Simulation summary

## TaPd₂ (space group Cmcm, No. 63), +0.8% equibiaxial strain in (001)
MACE-MPA-0 (machine-learned potential) results
remark: doubtful
lowest Γ-point phonon frequency excluding acoustic modes (imaginary reported as negative): 125.9 cm-1

## CaB₂C (space group P4₂/mbc, No. 135)
r2SCAN results
unscreened intraband plasma energy: 2.34 eV
lowest of the three principal unscreened plasma energies: 1.58 eV
lowest plasmon excitation energy: 18.31 eV
solar absorptance of an opaque sample: 59 %
fraction of daylight transmitted by a 10-nm-thick film: 62 %
spectral width of the indefinite-permittivity range: 0.00 eV

## BaGaNbO₅ (space group C2/c, No. 15), conduction-band electrons
HSE06 + spin-orbit coupling results
Seebeck coefficient α for a doping density of 1e+18/cm³ at 600 K: -694 μV/K
Seebeck coefficient α for a doping density of 1e+19/cm³ at 600 K: -496 μV/K
Seebeck coefficient α for a doping density of 1e+20/cm³ at 600 K: -304 μV/K
Seebeck coefficient α for a doping density of 1e+21/cm³ at 600 K: -137 μV/K

## AgBiMo₂O₈ (space group I4̄m2, No. 119)
r2SCAN + spin-orbit coupling results
r2SCAN band gap with spin-orbit coupling: 1.87 eV

## Ba₄Ir (space group Cmmm, No. 65)
r2SCAN+rVV10 results
elastic modulus c44: 7.5 GPa
elastic modulus c55: 8.3 GPa
elastic modulus c66: 7.9 GPa

## Gd₂Mo₄O₁₅ (space group P1̄, No. 2)
r2SCAN results
magnetic moment: 0.0 μ_B/atom

## SrSn(PO₄)₂ (space group C2/m, No. 12)
r2SCAN results
centre of the most intense infrared absorption band: 955 cm-1
IIR of the strongest band: 2337 km/mol
total IR intensity: 8366 km/mol
max. polar LO freq.: 1214 cm-1

## CsLiGd₂O₄ (space group Cmcm, No. 63)
r2SCAN results
electron effective mass along a: 0.44 m0
electron m* (∥ b): 1.1 m0
me*[001]: 1.6 m0

## PtV2SnS8 (space group P2/m)
rVV10+SOC results
magnetic moment: 0.2 μ_B/atom

## SrH₁₂O₆Cl₂ (space group P321, No. 150), Se_Cl, site fraction 1/4
HSE06 results
substitution energy E_sub: 3.0 eV

## TaNb2C3 (space group P4/nmm)
HSE06 results
remark: doubtful: it includes the strain energy of another functional's geometry
formation energy: -0.7 eV/atom

## K3NaTe2O8 (space group P-3m1)
r2SCAN results
E_hull: 50 meV per atom
cohesive energy of the solid: 3.72 eV/atom
ρ_calc: 3.58 g/cm³
SOC-corrected formation energy: -1.500 eV/atom

## Sc₆Tl₂InS₃ (space group C2/m, No. 12)
PBEsol results
remark: without LO-TO splitting
highest Γ-point phonon frequency: 367 cm-1

## Cr₆CoNi (space group P6̄m2, No. 187)
PBEsol results
calculated band gap: 0.0 eV

## Y5NiZn4 (space group P4/mmm)
r2SCAN results
average Bader volume of Y: 17.2 Å3
average Bader volume of Ni: 25.1 Å3
average Bader volume of Zn: 27.0 Å3

## ThOSe (space group P4/nmm, No. 129), Nb_Th
r2SCAN with HSE06 band edges results
(+1/0) CTL below the CBM: 1.05 eV
(0/-1) CTL above the VBM: 1.25 eV

## PdGeS (space group Pca21), at 300 K
r2SCAN results
median MFP of heat-carrying phonons: 120 nm
v_median of heat-carrying phonons: 2.7 km s⁻¹
median phonon scattering time for heat-carrying modes: 34 ps

## SnGeN₂ (space group I4̄2d, No. 122), at the lattice parameters of ZnGeN₂
PET-MAD-S 1.6 (machine-learned potential) results
remark: without LO-TO splitting
highest Γ-point phonon frequency: 959 cm-1

## LiGaSeS (space group I212121)
r2SCAN+rVV10 results
remark: doubtful: it includes the strain energy of another functional's geometry
formation energy: -1.1 eV/atom

## Cu₁₅Zn (space group P4/mmm, No. 123)
r2SCAN results
density of states at the Fermi level: 0.29 per eV per atom

## ZrV₄Mo (space group F4̄3m, No. 216)
rev-vdW-DF2 results
lowest Γ-point phonon frequency excluding acoustic modes (imaginary reported as negative): 171.7 cm-1

## K14ZnGe16 (space group Pmn21)
r2SCAN results
formation energy: -0.3 eV/atom

## K3Gd(BH4)6 (space group P21/c), 155Gd Mössbauer spectrum
r2SCAN results
Gd IS (vs. SmPd₃ source): 0.57 mm/s
quadrupole coupling eQV_zz at the Gd site: 0.90 mm/s
electric field gradient Vzz at Gd: 2.04 ×10²¹ V/m²
asymmetry parameter of the electric field gradient at Gd: 0.65

## Y₂IrO₆(011) surface (space group P2₁/c, No. 14), top layer O, then Y, O and O
r2SCAN results
surface relaxation Δz of the outer O atoms (relative to the slab center, outward positive): -0.09 angstrom